We ran SevenNet-l3i5+D3(BJ) (machine-learned potential) on Y₂HfTiO₇ in Cm, no. 8 and found that its conventional cell volume (Z = 2) is 342.6 Å³. When In3GaO6 in Ia-3 is calculated with hybrid DFT (HSE06), the conventional cell volume (80 atoms) is 976.0 Å³.